MgAsP [Pna2_1]
functional: MACE-MPA-0 (machine-learned potential)
formation energy: -0.30 eV/atom

Ti3Ta3Mn6Ge5Si [Amm2]
functional: r²SCAN
formation energy: -0.49 eV/atom

YV3O6 [C2/m]
functional: r²SCAN
formation energy: -2.92 eV/atom

Ni5Pt2 [C2/c]
functional: r²SCAN
formation energy: -0.04 eV/atom